When Ba2MgB6O12 (R-3) (calculated at 600 K) is calculated with r²SCAN, the frequency ω at which the normalized cumulative κL of 100 nm grains reaches 50% is 65 cm⁻¹ and the frequency ω at which the normalized cumulative κL of 100 nm grains reaches 90% is 179 cm⁻¹. We ran r2SCAN+rVV10 on Ba2GeSe4 (Ama2) (calculated at 300 K) and found that its frequency ω at which the normalized cumulative κL of 100 nm grains reaches 50% is 31 cm⁻¹ and its frequency ω at which the normalized cumulative κL of 100 nm grains reaches 90% is 106 cm⁻¹.